First-principles data

formula & case & functional & remark & metastable transition level above valence band (-1/-2) [eV] & metastable transition level below conduction band (-1/-2) [eV] \\
\hline
m-hafnium dioxide & defect pair of F replacing O and a N interstitial defect & HSE06 hybrid DFT & F_O–N_i(-2) can rearrange into a lower defect; F_O–N_i can rearrange into a lower defect & 2.63 & 3.06 \\